Computed values

Formula	Symmetry	Case	Method	Median free path (heat carriers) [nm]	Median speed (heat carriers) [km/s]	Median lifetime (heat carriers) [ps]
trigonal Y2ScN3	P-3m1	temperature: 300 K	r2SCAN	20	4.0	5.0
orthorhombic Fe2ZrO5	Cmcm	temperature: 300 K	r2SCAN+U	65	3.3	16
rhombohedral FeF3	R-3c	temperature: 600 K	r2SCAN+U	4.1	3.0	1.5
rhombohedral CuMnIn4S8	R3m	temperature: 600 K	r2SCAN	31	2.5	9.9
SrCoGe2O6	C2/c	at 600 K	r2SCAN+U	15	2.8	4.8
CaB2C2	I4/mcm	at 600 K	r2SCAN	9.5	6.8	1.7
cubic TiFeRhAl	F-43m	temperature: 300 K	r2SCAN	49	3.5	17
orthorhombic GeSbSe	Pnna	temperature: 600 K	r2SCAN+rVV10	27	1.4	15
triclinic Na4SiO4	P-1	temperature: 300 K	r2SCAN	12	3.3	3.5
monoclinic Ba2Fe2Ti4O13	C2/m	temperature: 300 K	r2SCAN+U	27	3.1	8.6
monoclinic NdHo3S6	P2_1/m	temperature: 300 K	r2SCAN	40	2.2	18
orthorhombic MnPd2	Pnma	temperature: 600 K	r2SCAN	5.3	2.3	2.1
In7GaP8	F-43m	at 300 K	r2SCAN+rVV10	480	2.3	180
tetragonal Sr2FeAlO6	P4/mmm	temperature: 600 K	r2SCAN+U	6.0	3.5	2.0
La6NiGe2S14	P3	at 300 K	r2SCAN	47	2.5	14
Mg3SeS2	Immm	at 300 K	r2SCAN	35	3.6	8.8
monoclinic SrBiCuOSe2	P2_1/m	temperature: 300 K	r2SCAN	12	1.8	5.9
Cu2ZnSiSe4	Pmn21	at 600 K	r2SCAN	73	2.2	24
Nb3Te4	P63/m	at 600 K	r2SCAN+rVV10	18	2.0	9.0
tetragonal SrTiN2	P4/nmm	temperature: 600 K	r2SCAN	9.9	3.3	3.8
hexagonal Mn5Si3	-	temperature: 600 K	r2SCAN	11	3.4	3.3
orthorhombic AgCrHfS4	Imma	temperature: 600 K	r2SCAN	22	2.2	10
BiSe2	C2/m	at 300 K	r2SCAN+rVV10	22	1.5	15
hexagonal Sr3V2O3S4	P6_3	temperature: 600 K	r2SCAN	7.9	2.1	3.5
Co4SnSe8	F-43m	at 600 K	r2SCAN	39	2.3	16
GaRhSe3	Pnma	at 300 K	r2SCAN+rVV10	73	1.9	35
InSb-I	-	temperature: 300 K	r2SCAN+rVV10	320	1.9	140
tetragonal MgCdSi2As4	I-4	temperature: 300 K	r2SCAN	270	2.5	87
tetragonal Ag2MnInSe4	I-4	temperature: 300 K	r2SCAN+rVV10	21	1.3	17
SnGe3	P-4m2	at 600 K	r2SCAN	100	2.4	45
cubic ZnIr2S4	Fd-3m	temperature: 600 K	r2SCAN	87	2.7	32
cubic HgCd7Te8	F-43m	temperature: 300 K	r2SCAN+rVV10	35	1.3	19